First-principles data

a-O-Zr (33.3 at.% Zr, balance O), Al_Zr; HSE06 (remark: this method missed its lab check; a learned potential made the glass); standard deviation over sites of the vertical level above valence band (charge 0 to -1): 0.25 eV
a-O-Al-Hf (25 at.% Al and 12.5 at.% Hf, balance O), Ag_i; HSE06 (remark: this method missed its lab check; a learned potential made the glass; often inside a band); standard deviation over sites of the vertical level above valence band (charge +2 to +3): 0.16 eV; standard deviation over sites of the vertical level above valence band (charge +1 to +2): 0.19 eV